| Compound | Space group | Theory | Remark | Result |
|---|---|---|---|---|
| Sr2BiIrO6 | R-3 | DFT (r2SCAN) | has imaginary modes; without LO-TO splitting | highest Γ-point phonon frequency 661 cm^-1 |
| NpH2Cl8 | C2/m | r2SCAN+rVV10 | - | on-site magnetic moment m_Np 1.37 Bohr magnetons |